Q: What does PBEsol give for Dy2 Pd3 Si4 Zn1 (space group P-4m2) (remark: another spin order may be lower)?
A: The net magnetic moment is 9.37 μB/formula unit.

Task: estimate the PBE result for Pa3U (space group Pm-3m).
Answer: net magnetic moment 0.00 μB/formula unit

Q: What does r2SCAN+rVV10 give for Bi1 Li1 Rh2 (space group Fm-3m)?
A: The net magnetic moment is 0.00 μB/formula unit.

Q: What does r²SCAN give for Mg11Hg4In3 (space group Fm-3m)?
A: The net magnetic moment is 0.00 μB/formula unit.

Task: estimate the BEEF-vdW result for IrRh2Ni5 (space group I4/mmm).
Answer: net magnetic moment 3.69 μB/formula unit

Task: estimate the r²SCAN result for Ag1 H3 Mg3 Pd2 (space group Pmmm).
Answer: net magnetic moment 0.00 μB/formula unit

Q: What does r2SCAN+U give for Mo4 O24 P7 (space group P-1)?
A: The net magnetic moment is 0.00 μB/formula unit.

Q: What does r²SCAN give for LiMgH3 (space group R3c)?
A: The net magnetic moment is 0.00 μB/formula unit.

Q: What does vdW-DF-cx give for PtMnTe4 (space group P2/m) (remark: not the ground state)?
A: The net magnetic moment is 3.25 μB/formula unit.

Task: estimate the PBEsol result for Ti2MnRu (space group Fm-3m).
Answer: net magnetic moment 0.35 μB/formula unit

Task: estimate the r2SCAN+rVV10 result for O3-NaRhO2.
Answer: net magnetic moment 0.00 μB/formula unit

Q: What does r²SCAN give for PdBr2 (space group P21/c)?
A: The net magnetic moment is 0.00 μB/formula unit.

Task: estimate the r²SCAN result for La2MnCo3As4 (space group P-4m2).
Answer: net magnetic moment 5.24 μB/formula unit

Task: estimate the LDA+U result for Cd1 Fe3 O4 (space group R-3m).
Answer: net magnetic moment 0.00 μB/formula unit

Task: estimate the r²SCAN result for Ga1 Rh1 Ti6 (space group P4/mmm).
Answer: net magnetic moment 0.00 μB/formula unit

Q: What does PBE give for Nb1 O2 Ti1 (space group R-3m)?
A: The net magnetic moment is 0.00 μB/formula unit.

Q: What does r²SCAN give for Cu2 Hg1 S4 Sn1 (space group I-42m)?
A: The net magnetic moment is 0.00 μB/formula unit.

Q: What does r²SCAN give for Ti10O13 (space group C2/m)?
A: The net magnetic moment is 0.00 μB/formula unit.

Task: estimate the r²SCAN result for Co1 In1 Pa1 S3 (space group Cmcm).
Answer: net magnetic moment 1.00 μB/formula unit

Q: What does r2SCAN+rVV10 give for Sc2 Si1 Te1 (space group R-3m)?
A: The net magnetic moment is 0.00 μB/formula unit.

Q: What does r²SCAN give for Eu1 Ge1 Mn2 Si1 (space group I4mm)?
A: The net magnetic moment is 6.87 μB/formula unit.

Task: estimate the r²SCAN result for B3 Ir1 Rh6 (space group P63mc).
Answer: net magnetic moment 0.00 μB/formula unit

Task: estimate the r²SCAN result for Nb3In (space group P4/mmm).
Answer: net magnetic moment 0.00 μB/formula unit

Q: What does r2SCAN+rVV10 give for Zr2Se3S3 (space group Pm)?
A: The net magnetic moment is 0.00 μB/formula unit.

Q: What does r²SCAN give for Fe25 Ge12 Hf11 (space group P4/mmm)?
A: The net magnetic moment is 0.00 μB/formula unit.

Q: What does PBE give for O4 Ta1 V1 (space group Cmmm) (remark: other calculations of this phase find no net moment)?
A: The net magnetic moment is 1.99 μB/formula unit.

Task: estimate the r²SCAN result for Ba5 La1 O6 (space group C2/m).
Answer: net magnetic moment 0.00 μB/formula unit

Q: What does r2SCAN+SOC give for Co1 Ta1 (space group Pm-3m) (remark: not the ground state)?
A: The net magnetic moment is 1.83 μB/formula unit.

Q: What does r²SCAN give for Hf5 Si3 (space group P63/mcm)?
A: The net magnetic moment is 0.00 μB/formula unit.

Task: estimate the r²SCAN result for F6 Ga1 Na1 Zn1 (space group Pc).
Answer: net magnetic moment 0.00 μB/formula unit

Task: estimate the r²SCAN result for C1 Co1 Y1 (space group P4/mmm).
Answer: net magnetic moment 0.00 μB/formula unit

Task: estimate the r²SCAN result for CuSeF (space group P2/m).
Answer: net magnetic moment 0.00 μB/formula unit